Computed values

At the r2SCAN level, Ca2NbO6Rh [P21/c] shows a phonon free energy Fph(50 K) of 65 meV/atom, a phonon free energy Fph(100 K) of 64 meV/atom, a phonon free energy Fph(200 K) of 56 meV/atom, a phonon free energy Fph(298 K) of 40 meV/atom, a phonon free energy Fph(600 K) of -44 meV/atom and a phonon free energy Fph(1000 K) of -212 meV/atom.
According to r2SCAN, Nb4Si5V2 [Ibam] has a phonon free energy Fph(50 K) of 49 meV/atom, a phonon free energy Fph(100 K) of 47 meV/atom, a phonon free energy Fph(200 K) of 37 meV/atom, a phonon free energy Fph(298 K) of 18 meV/atom, a phonon free energy Fph(600 K) of -82 meV/atom and a phonon free energy Fph(1000 K) of -271 meV/atom.
According to r2SCAN, ErO6RhSr3 [R-3c] has a phonon free energy Fph(50 K) of 54 meV/atom, a phonon free energy Fph(100 K) of 52 meV/atom, a phonon free energy Fph(200 K) of 41 meV/atom, a phonon free energy Fph(298 K) of 21 meV/atom, a phonon free energy Fph(600 K) of -78 meV/atom and a phonon free energy Fph(1000 K) of -266 meV/atom.
According to r2SCAN, LaScS3 [Pnma] has a phonon free energy Fph(50 K) of 36 meV/atom, a phonon free energy Fph(100 K) of 33 meV/atom, a phonon free energy Fph(200 K) of 16 meV/atom, a phonon free energy Fph(298 K) of -10 meV/atom, a phonon free energy Fph(600 K) of -135 meV/atom and a phonon free energy Fph(1000 K) of -358 meV/atom.
According to r2SCAN, Ba2Y(BO3)2Cl [P21/m] has a phonon free energy Fph(50 K) of 78 meV/atom, a phonon free energy Fph(100 K) of 75 meV/atom, a phonon free energy Fph(200 K) of 63 meV/atom, a phonon free energy Fph(298 K) of 43 meV/atom, a phonon free energy Fph(600 K) of -53 meV/atom and a phonon free energy Fph(1000 K) of -233 meV/atom.
According to r2SCAN, Ag2GeS2Se [Cmc21] has a phonon free energy Fph(50 K) of 28 meV/atom, a phonon free energy Fph(100 K) of 21 meV/atom, a phonon free energy Fph(200 K) of -5 meV/atom, a phonon free energy Fph(298 K) of -42 meV/atom, a phonon free energy Fph(600 K) of -197 meV/atom and a phonon free energy Fph(1000 K) of -462 meV/atom.
At the r2SCAN level, Ba6Ga5O [R-3c] shows a phonon free energy Fph(50 K) of 17 meV/atom, a phonon free energy Fph(100 K) of 10 meV/atom, a phonon free energy Fph(200 K) of -21 meV/atom, a phonon free energy Fph(298 K) of -63 meV/atom, a phonon free energy Fph(600 K) of -236 meV/atom and a phonon free energy Fph(1000 K) of -526 meV/atom.
According to r²SCAN+rVV10, Cl5Pb2Tl [P21/c] has a phonon free energy Fph(50 K) of 18 meV/atom, a phonon free energy Fph(100 K) of 9 meV/atom, a phonon free energy Fph(200 K) of -22 meV/atom, a phonon free energy Fph(298 K) of -65 meV/atom, a phonon free energy Fph(600 K) of -241 meV/atom and a phonon free energy Fph(1000 K) of -534 meV/atom.
At the r2SCAN level, BaO6Sr5 [C2/m] shows a phonon free energy Fph(50 K) of 39 meV/atom, a phonon free energy Fph(100 K) of 36 meV/atom, a phonon free energy Fph(200 K) of 21 meV/atom, a phonon free energy Fph(298 K) of -4 meV/atom, a phonon free energy Fph(600 K) of -123 meV/atom and a phonon free energy Fph(1000 K) of -340 meV/atom.
At the r2SCAN level, orthorhombic perovskite rubidium niobate shows a phonon free energy Fph(50 K) of 60 meV/atom, a phonon free energy Fph(100 K) of 58 meV/atom, a phonon free energy Fph(200 K) of 48 meV/atom, a phonon free energy Fph(298 K) of 30 meV/atom, a phonon free energy Fph(600 K) of -64 meV/atom and a phonon free energy Fph(1000 K) of -245 meV/atom.
According to r²SCAN+rVV10, InSe3Y [R3m] has a phonon free energy Fph(50 K) of 25 meV/atom, a phonon free energy Fph(100 K) of 19 meV/atom, a phonon free energy Fph(298 K) of -40 meV/atom, a phonon free energy Fph(600 K) of -192 meV/atom and a phonon free energy Fph(1000 K) of -452 meV/atom.
According to r2SCAN, tetragonal ruthenium sesquisilicide [P-4c2] has a phonon free energy Fph(50 K) of 50 meV/atom, a phonon free energy Fph(100 K) of 48 meV/atom, a phonon free energy Fph(200 K) of 37 meV/atom, a phonon free energy Fph(298 K) of 17 meV/atom, a phonon free energy Fph(600 K) of -84 meV/atom and a phonon free energy Fph(1000 K) of -275 meV/atom.
At the r²SCAN+U level, NiTi2O2(PO4)2 [P21/c] shows a phonon free energy Fph(50 K) of 90 meV/atom, a phonon free energy Fph(100 K) of 89 meV/atom, a phonon free energy Fph(200 K) of 83 meV/atom, a phonon free energy Fph(298 K) of 70 meV/atom, a phonon free energy Fph(600 K) of 0.0 meV/atom and a phonon free energy Fph(1000 K) of -144 meV/atom.
According to r²SCAN+rVV10, C8H12Br4 [P21/c] has a phonon free energy Fph(50 K) of 210 meV/atom, a phonon free energy Fph(100 K) of 208 meV/atom, a phonon free energy Fph(200 K) of 199 meV/atom, a phonon free energy Fph(298 K) of 187 meV/atom, a phonon free energy Fph(600 K) of 131 meV/atom and a phonon free energy Fph(1000 K) of 20 meV/atom.
At the r2SCAN level, AcAsO2Ti [Cmcm] shows a phonon free energy Fph(50 K) of 45 meV/atom, a phonon free energy Fph(100 K) of 42 meV/atom, a phonon free energy Fph(200 K) of 28 meV/atom, a phonon free energy Fph(298 K) of 4 meV/atom, a phonon free energy Fph(600 K) of -109 meV/atom and a phonon free energy Fph(1000 K) of -317 meV/atom.
At the r²SCAN+rVV10 level, Bi2Sn2Te5 [P-3m1] shows a phonon free energy Fph(50 K) of 13 meV/atom, a phonon free energy Fph(100 K) of 4 meV/atom, a phonon free energy Fph(200 K) of -31 meV/atom, a phonon free energy Fph(298 K) of -77 meV/atom, a phonon free energy Fph(600 K) of -265 meV/atom and a phonon free energy Fph(1000 K) of -573 meV/atom.